At the PBE+U level, M-type hexaferrite BaFe12O19 shows a net moment of 20.00 μB/formula unit.